Calculated properties

We ran PET-MAD-S 1.6 (machine-learned potential) on Al4GeHfO10 (space group Amm2) and found that its unit-cell volume (32 atoms) is 335.1 Å³.
When ScNi2Ga (space group Fm-3m) is calculated with r²SCAN, the unit-cell volume is 214.4 Å³ and the number of formula units Z is 4.
We ran PET-MAD-S 1.6 (machine-learned potential) on W3Ta2V (space group P4/mmm) and found that its unit-cell volume is 96.71 Å³, its number of formula units Z is 1 and its volume per atom is 16.12 Å³.
We ran GGA-PBEsol on Al2Cu2NiIrW2 (space group P-4m2) and found that its unit-cell volume is 107.0 Å³ and its number of atoms in the cell is 8.
We ran RPBE on Au and found that its unit-cell volume (4 atoms) is 73.86 Å³.
We ran HSE on N6H24Rb3Mg7Ru2F27 (space group R-3) and found that its unit-cell volume (hexagonal axes) is 1863 Å³ and its number of formula units Z is 3.
We ran r²SCAN on Cu3RuLa2 (space group Cm) and found that its unit-cell volume (Z = 2) is 238.2 Å³.
We ran r²SCAN on Ho3NdLi4Se8 (space group R-3m) and found that its unit-cell volume (hexagonal axes) is 1123 Å³ and its number of formula units Z is 3.
We ran r²SCAN on BaPuO3 (space group Pnma) and found that its unit-cell volume is 337.0 Å³, its number of atoms in the cell is 20 and its volume per atom is 16.85 Å³.
We ran GGA-PBEsol on Ti2TaHfN2 (space group Pm) and found that its unit-cell volume (Z = 1) is 78.13 Å³.
We ran r²SCAN on Al2PdO4 (space group Imma) and found that its unit-cell volume is 284.8 Å³ and its number of formula units Z is 4.
When rhombohedral ScF3 (space group R-3c) is calculated with PET-OMat-S (machine-learned potential), the unit-cell volume (hexagonal axes) is 403.7 Å³ and the number of atoms in the cell is 24.
We ran MACE-MPA-0+D3(BJ) (machine-learned potential) on Bi4Te4SeS (space group P2/m) and found that its unit-cell volume is 315.0 Å³, its number of atoms in the cell is 10 and its volume per atom is 31.50 Å³.
We ran r²SCAN on MgZn2SSe2 (space group I-4m2) and found that its unit-cell volume (12 atoms) is 272.3 Å³ and its volume per atom is 22.69 Å³.
We ran MACE-MPA-0 (machine-learned potential) on AlIrTiMg (space group F-43m) and found that its unit-cell volume is 245.4 Å³, its number of atoms in the cell is 16 and its volume per atom is 15.33 Å³.
We ran PET-OMat-S (machine-learned potential) on GaAl5Zr12N6 (space group P-62m) and found that its unit-cell volume is 396.5 Å³ and its number of atoms in the cell is 24.
When BaScAgTe2Se (space group Cmcm) is calculated with SG4, the unit-cell volume is 653.6 Å³ and the number of atoms in the cell is 24.
We ran GGA-PBEsol on PbO2 (space group Pnma) and found that its unit-cell volume (12 atoms) is 160.6 Å³.
We ran SevenNet-0 (machine-learned potential) on Zn5MgS3Se3 (space group P3m1) and found that its unit-cell volume (12 atoms) is 268.7 Å³.
We ran revTPSS on IrMo2B2 (space group Pnnm) and found that its unit-cell volume (Z = 4) is 221.6 Å³.
When AlZnSbSe (space group R3m) is calculated with r2SCAN+D3(BJ)-ATM, the unit-cell volume (hexagonal axes, Z = 3) is 310.8 Å³.
When AlGe2N3 (space group P3m1) is calculated with r²SCAN, the unit-cell volume (Z = 1) is 76.74 Å³ and the volume per atom is 12.79 Å³.
We ran SevenNet-l3i5 (machine-learned potential) on InNaF2 (space group R-3m) and found that its unit-cell volume (hexagonal axes) is 199.8 Å³ and its number of formula units Z is 3.
When In3Ba3N5 (space group C2/c) is calculated with r²SCAN, the unit-cell volume is 1778 Å³ and the number of formula units Z is 8.